Simulation summary

STO in P4mm, antisite titanium on the strontium sublattice (TiSr); DD-RSH-CAM (remark: further charges may be stable; By its imaginary polar vibration the perfect crystal would distort at 0 K, and these numbers are for the undistorted form); double donor level (2+/1+) above Ev: 2.55 eV
ordered AgAlSe0.5S1.5 in C2, aluminum monovacancy (VAl); r2SCAN with HSE06 band edges; triple donor level (3+/2+) above Ev: 0.09 eV; triple donor level (3+/2+) below Ec: 2.83 eV; double donor level (2+/1+) above Ev: 0.25 eV; double donor level (2+/1+) below Ec: 2.66 eV; donor level (1+/0) above Ev: 0.84 eV; donor level (1+/0) below Ec: 2.08 eV
Zr3GeO8 in I-42m, niobium atom occupying a zirconium lattice site (NbZr), Wyckoff position 2a (0, 0, 0); r2SCAN with HSE06 band edges; donor level (1+/0) above Ev: 3.39 eV; donor level (1+/0) below Ec: 2.34 eV; acceptor level (0/1-) above Ev: 4.81 eV
Y3GaS6 (yttrium gallium sulfide) in Cmc2_1, silicon atom occupying a gallium lattice site (SiGa); HSE06 hybrid DFT; transition level (1+/1-) above Ev: 2.74 eV; transition level (1+/1-) below Ec: 0.35 eV
Li3AlF6 in Pna21, F vacancy, site 4a at 0.03 0.1 0.64; r2SCAN with HSE06 band edges; donor level (1+/0) above Ev: 7.52 eV; donor level (1+/0) below Ec: 3.18 eV; acceptor level (0/1-) above Ev: 8.44 eV; acceptor level (0/1-) below Ec: 2.26 eV
wurtz-kesterite SnCdAg2S4, nitrogen atom occupying a sulfur lattice site (NS), Wyckoff position 2a (0.86, 0.18, 0.5); HSE06 hybrid DFT; acceptor level (0/1-) above Ev: 0.73 eV; acceptor level (0/1-) below Ec: 0.85 eV
C8H8O2 in P2_1/c, carbon monovacancy (VC); HSE06 hybrid DFT; donor level (1+/0) above Ev: 0.07 eV; donor level (1+/0) below Ec: 3.62 eV
Ca2MgAs2 (calcium magnesium arsenide) in Cmc2_1, calcium monovacancy (VCa), Wyckoff position 4a (0, 0.03, 0); HSE06 hybrid DFT (remark: further charges may be stable); transition level (2+/2-) above Ev: 0.22 eV; transition level (2+/2-) below Ec: 1.68 eV
Zn4P6N12S in I-43m, antisite sulfur on the zinc sublattice (SZn); DD-RSH-CAM; triple donor level (3+/2+) above Ev: 0.78 eV; triple donor level (3+/2+) below Ec: 6.07 eV; double donor level (2+/1+) above Ev: 1.57 eV; double donor level (2+/1+) below Ec: 5.28 eV; donor level (1+/0) above Ev: 2.14 eV; donor level (1+/0) below Ec: 4.71 eV
SrB2O4 in Pbcn, interstitial H; DD-RSH-CAM; transition level (1+/1-) above Ev: 5.99 eV; transition level (1+/1-) below Ec: 3.38 eV
ordered Cd0.5Zn0.5Se in I-42d, indium atom occupying a cadmium lattice site (InCd); r2SCAN+rVV10 with HSE06 band edges; donor level (1+/0) above Ev: 1.88 eV; donor level (1+/0) below Ec: 0.02 eV
hafnium(IV) nitride in C2/m, carbon atom occupying a nitrogen lattice site (CN), 4i site at (0.38, 0, 0.11); HSE06 hybrid DFT; acceptor level (0/1-) above Ev: 0.65 eV; acceptor level (0/1-) below Ec: 1.24 eV
beryllium oxide in P4_2/mnm, nitrogen atom occupying an oxygen lattice site (NO); HSE06 hybrid DFT; donor level (1+/0) above Ev: 1.23 eV; donor level (1+/0) below Ec: 7.90 eV; acceptor level (0/1-) above Ev: 2.94 eV; acceptor level (0/1-) below Ec: 6.20 eV
ZrO2 in P42/nmc, Ge on Zr's site; HSE06 hybrid DFT (remark: further charges may be stable); transition level (0/2-) above Ev: 4.32 eV; transition level (0/2-) below Ec: 1.40 eV
CuInZrSe3 (copper indium zirconium selenide) in Cmcm, nitrogen atom occupying a selenium lattice site (NSe), 8f lattice site located at 0, 0.37, 0.05; HSE06 hybrid DFT; acceptor level (0/1-) above Ev: 0.00 eV; acceptor level (0/1-) below Ec: 0.79 eV
CuLa3GeSe7 in P6_3, copper monovacancy (VCu); DD-RSH-CAM (remark: further charges may be stable); donor level (1+/0) above Ev: 0.28 eV; donor level (1+/0) below Ec: 2.16 eV; acceptor level (0/1-) above Ev: 0.38 eV; acceptor level (0/1-) below Ec: 2.06 eV
HgPbP14 (mercury lead phosphide) in Pnma, sulfur atom occupying a phosphorus lattice site (SP), Wyckoff position 8d at (0.14, 0.05, 0.14); r2SCAN with HSE06 band edges (remark: further charges may be stable); transition level (1+/1-) above Ev: 1.52 eV; transition level (1+/1-) below Ec: 0.52 eV
H-type lanthanum disilicate in P-1, hydrogen in an interstitial position (H(i)); HSE06 hybrid DFT; transition level (1+/1-) above Ev: 4.33 eV; transition level (1+/1-) below Ec: 2.55 eV
Sn2P2Se6 in P21/c, interstitial H; DD-RSH-CAM (remark: further charges may be stable); transition level (1+/1-) above Ev: 1.11 eV; transition level (1+/1-) below Ec: 0.62 eV
quartz-type BAsO4 in P3121, N on O's site, site 6c at 0.13 0.72 0.29; r2SCAN with HSE06 band edges; donor level (1+/0) above Ev: 1.37 eV; donor level (1+/0) below Ec: 5.20 eV; acceptor level (0/1-) above Ev: 3.34 eV; acceptor level (0/1-) below Ec: 3.23 eV
ordered Sr0.2Ca0.8O in C2/m, lithium atom occupying a strontium lattice site (LiSr); DD-RSH-CAM (remark: further charges may be stable); acceptor level (0/1-) above Ev: 1.83 eV; acceptor level (0/1-) below Ec: 5.02 eV
LiC2O2 in C2/m, sulfur atom occupying an oxygen lattice site (SO), 4h position, fractional coordinates 0, 0.26, 0.5; r2SCAN with HSE06 band edges; donor level (1+/0) above Ev: 0.58 eV; donor level (1+/0) below Ec: 3.12 eV
NaYRuH6 (sodium yttrium ruthenium hydride) in F-43m, sodium interstitial (Na(i)); HSE06 hybrid DFT; donor level (1+/0) above Ev: 3.88 eV; donor level (1+/0) below Ec: 0.07 eV
dibarium silicide in Pnma, potassium atom occupying a barium lattice site (KBa), multiplicity 4, Wyckoff letter c, fractional position 0.02, 0.25, 0.17; HSE06 hybrid DFT; acceptor level (0/1-) above Ev: 0.00 eV; acceptor level (0/1-) below Ec: 0.30 eV